DFT results

At the r2SCAN level, Zr6IrPd5 (space group Immm) shows an interband imaginary permittivity ε″ at 0.5 eV of 108, an interband imaginary permittivity ε″ at 0.75 eV of 56, an interband imaginary permittivity ε″ at 1 eV of 39, an interband imaginary permittivity ε″ at 1.25 eV of 27, an interband imaginary permittivity ε″ at 1.5 eV of 21 and an interband imaginary permittivity ε″ at 2 eV of 11. At the r²SCAN with HSE06 band edges level, N on O's site in Zn2AlO2N (space group Cmc21) shows an E(+/0) - E_VBM of 0.69 eV, an E_CBM - E(+/0) of 2.62 eV, an E(0/-) - E_VBM of 1.50 eV and an E_CBM - E(0/-) of 1.81 eV. According to r²SCAN+rVV10, C13H16ClN3O2S (space group P-1) has an E_hull of 197 meV/atom, an energy of cohesion of 4.72 eV/atom and a ρ of 1.51 g/cm^3. At the r2SCAN level, monoclinic manganese rhodium selenide Mn2RhSe4 (space group Cm, monoclinic) shows a first moment of the normalized manganese partial phonon density of states of 151 cm-1, a first moment of the normalized rhodium partial phonon density of states of 164 cm-1 and a first moment of the normalized selenium partial phonon density of states of 143 cm-1. At the r²SCAN+U and HSE06 level, triclinic Na2V(SO4)F3 (space group P-1, triclinic) shows a highest polar LO phonon frequency of 1253 cm-1. At the r2SCAN level, cubic Ba2GaSbO6 (space group Fm-3m, cubic) (for T = 600 K) shows a frequency at which the normalised accumulated lattice thermal conductivity for 100 nm crystallites reaches 50% of 96 cm-1 and a frequency at which the normalised accumulated lattice thermal conductivity for 100 nm crystallites reaches 90% of 391 cm-1. At the r2SCAN level, glassy Ge30Te57Se13 (remark: a learned potential made the glass) shows a static dielectric constant ε0 of 22.546. At the r2SCAN level, Va_Sb^0 in tetragonal niobium aluminum antimonide Nb5AlSb2 (space group I4/mcm, tetragonal) (at the Sb-rich extreme) (remark: ends as Nb on Sb's site beside a vacancy of Nb) shows a formation energy of the unrelaxed defect of 4.03 eV and a net moment change of 0.0 μB. According to HSE06, tetragonal Fr5AgO2Te (space group P4/mmm, tetragonal) has a calculated energy gap of 1.8 eV. According to r2SCAN, a random solid solution of ScxY1−xN (x = 0.892) (space group Fm-3m, cubic) has a formation energy from the elements of -2.1 eV/atom. At the r²SCAN+D3(BJ) level, monoclinic C8H12 (space group C2/c, monoclinic) (at a pressure of 2 GPa) (remark: without LO-TO splitting) shows a highest optical phonon frequency at Γ of 3243 cm-1. At the r2SCAN level, monoclinic cerium beryllium plutonium nitride CeBePuN3 (space group P21/m, monoclinic) shows an avg. Bader vol. (Ce) of 17.5 Å³, an avg. Bader vol. (Be) of 1.6 Å³, an avg. Bader vol. (Pu) of 18.1 Å³ and an avg. Bader vol. (N) of 15.0 Å³. According to r2SCAN, orthorhombic Ba-Rh-In compound Ba2RhIn (space group Amm2, orthorhombic) has an interband imaginary permittivity ε″ at 3 eV of 7.8 and an interband imaginary permittivity ε″ at 5 eV of 2.7. At the r²SCAN+U level, cubic strontium manganese oxide Sr6MnO8 (space group Fm-3m, cubic) shows a total magnetic moment per atom of 0.0 μB per atom. At the r2SCAN level, monoclinic cesium lead plutonium oxide Cs3PbPu2O9 (space group Cm, monoclinic) shows a hole eff. mass (3° from c) of 4.1 mₑ and a b-axis hole mass mh,b of 8.7 mₑ. According to rev-vdW-DF2, a 2D slab of monoclinic niobium tin sulfide Nb2Sn3S10 (space group C2/m, monoclinic) (2L) has a cleavage energy of 0.4 J m-2.